Al2 B1 Ga4 P7 in R3m, No. 160 by r2SCAN → cell length a 3.779 Å, c 65.03 Å
Cl4 Gd2 S1 in C2/c, No. 15 by r2SCAN → percent a-axis strain at 1% volumetric strain 0.52, percent change in lattice parameter b per 1% change in volume 0.33, per cent change in c-axis length for a unit-cell volume change of 1 per cent 0.15
CsRa2Cr2F11 (cesium radium chromium fluoride) in I4/mmm, No. 139 by r²SCAN+U → electron effective mass in the ab plane 9.9 mₑ, effective electron mass in the c direction 3.4 mₑ
P2 S1 Se1 Y4 in P2/m, No. 10 by r2SCAN → lightness in the CIE L*a*b* color space 43, colour parameter a* -10, b* -20, C*ab 23
Ge1 S10 Sb6 in R-3m, No. 166, under 0.5 GPa by B1WC → calculated direct gap Eg,dir 0.868 eV
CoIr3 in I4/mmm by r2SCAN → ΔEf 0.00 eV/atom
intermetallic YNiSn3 in Pbcm, No. 57 by r2SCAN → modulus of rigidity (G) 43 GPa, Young's modulus 108 GPa
copper difluoride in C2/m, No. 12 by r2SCAN → calculated energy band gap 0.75 eV
K4Be3O5 (potassium beryllium oxide) in C2/c, No. 15, T = 300 K by r2SCAN → heat-carrier mean free path (median) 3.1 nm, thermal-conductivity-weighted median phonon group velocity 4.4 km/s, median lifetime of heat-carrying phonons 0.51 ps
Tl3DyTm2Se6 (thallium dysprosium thulium selenide) in C2/m, No. 12 by r²SCAN+rVV10 shifted to the HSE06 gap → a-axis refractive index at 589 nm 2.93, refractive index for 589 nm light polarised parallel to the b-axis 2.93, refractive index at 589 nm normal to the ab plane 3.08
intermetallic Ir3Ga7 in Im-3m, No. 229 by r2SCAN → absorption cross section per unit volume of a small sphere in water from 400 to 700 nm 16 μm²/μm³, absorption cross section per unit volume of a small sphere in water from 700 to 1350 nm 8.0 μm²/μm³
Heusler YPd2In by r2SCAN → reflectance at 450 nm 20 %, reflectance at 550 nm 48 %, reflectance at 633 nm 69 %, reflectance at 650 nm 72 %
intermetallic CaLaPtGa in Amm2, No. 38 by r2SCAN → absolute value of the nuclear quadrupole coupling constant of lanthanum 38.6 MHz, max. NQR freq. (La) 7.97 MHz, principal EFG component Vzz at the Ga site -5.67 ×10²¹ V/m², electric field gradient asymmetry η at the gallium nucleus 0.55, absolute value of the nuclear quadrupole coupling constant of gallium 23.5 MHz, max. NQR freq. (Ga) 12.3 MHz
hafnium zirconate in Pc, No. 7, Ga_Hf-Mg_Hf, atomically ordered alloy by HSE06 (remark: the host may rearrange around Ga_Hf–Mg_Hf(+1); the host may rearrange around Mg_Hf(+1); a lower state of Mg_Hf(+1) may be missing) → binding energy (positive if bound) for Ga_Hf× + Mg_Hf• ⇌ (Ga_Hf-Mg_Hf)• 1.04 eV
intermetallic Ni5Rh3 in I-4m2, No. 119 by r2SCAN → fractional change in magnetic moment per fractional change in volume 1.04, K 223 GPa
Na2SiO2(OH)2·4H2O in P-1, No. 2, Na_i defect, growth conditions most conducive to defect formation by r²SCAN+rVV10 with HSE06 band edges (remark: further charges may be stable) → formation energy at the VBM for charge state +1 -2.44 eV
CuHg2GaSe4 in I-4 by LDA (remark: doubtful: it includes the strain energy of another functional's geometry) → ΔEf -0.33 eV/atom
LiBaTmCl6 in P-31c by r²SCAN+rVV10 (remark: 4f levels left out) → energy above the convex hull 36 meV per atom, density 3.44 g/cm^3
intermetallic Hf2MnCo6 in Fmmm, No. 69 by r2SCAN → Hf 5d partial density of states at the Fermi level per eV per Hf atom 0.41, Mn 3d partial density of states at the Fermi level per eV per Mn atom 0.27, Co 3d partial density of states at the Fermi level per eV per Co atom 0.65
Sb2 Se2 Sn1 Te2 in R3m, No. 160 by vdW-DF2 → calculated energy band gap 0.00 eV
C16H20MnN2O18 in P-1, No. 2 by HSE06 → calculated Eg (direct) 2.07 eV
Cr2MoRh9 in P-3m1 by r2SCAN → lowest Γ-point phonon frequency excluding acoustic modes (imaginary reported as negative) 109.7 cm-1
Mg6VO8 in Fm-3m by r2SCAN → magnetic moment per atom 0.00 μB per atom
Ag3Zn3Ga2 in C2/m by LDA (remark: doubtful: it includes the strain energy of another functional's geometry) → ΔEf 0.00 eV/atom
C16H20Cl2FeMnN6O2 in P-1, No. 2 by r²SCAN+rVV10 → electron density-of-states effective mass 3.8 mₑ, effective density of states in the conduction band at 300 K 1.9e+20 cm^-3, energy of the next same-spin conduction band above the lowest conduction band 0.26 eV, E_CBM(opposite spin) − E_CBM 0.00 eV, hole effective mass mp* 33 mₑ, hole DOS effective mass 8.1 mₑ
amorphous Al53B40Si7 oxide by r²SCAN with HSE06's shift (remark: a learned potential made the glass) → calculated Tauc-plot optical bandgap 6.628 eV, n(633 nm) 1.570
B6 Br1 Cs3 H12 Se4 in P6_3mc, No. 186, V_Br defect, chemical potentials set by the host's decomposition products by r²SCAN with HSE06 band edges → defect formation energy with EF halfway between the VBM and CBM 1.72 eV
CuInSe2(110) on top of AlGaAs2(112) [zincblende (110)], coincidence cell 2 by HSE06 (remark: not checked against measurements) → valence band offset (CuInSe2 relative to AlGaAs2) 0.00 eV, conduction band offset (CuInSe2 relative to AlGaAs2) -1.03 eV
orthorhombic perovskite CaVO3, (100) surface by r2SCAN → electron work function 4.09 eV
Au1 O5 P1 Zr1 in C2/c, No. 15 by HSE06+BSE → ground-state direct-exciton binding energy 1.033 eV, EX (lowest bright state) 3.018 eV, index of refraction at 589 nm (excitons included) 2.054
intermetallic Hf2ZrGa3Al6 in Fmmm, No. 69, +1.6% biaxial strain parallel to (001), zero out-of-plane strain by PET-MAD-S 1.6 (machine-learned potential) (remark: without LO-TO splitting) → highest-frequency Γ mode without LO–TO splitting 306 cm-1
amorphous iron-chromium-boron alloy (52 at.% Fe, 25 at.% Cr and 23 at.% B) by r2SCAN (remark: a learned potential made the glass) → density 7.013 g/cm^3, mean coordination 12.17, mean bond length 2.473 Å, energy of formation from the elements 0.118 eV/atom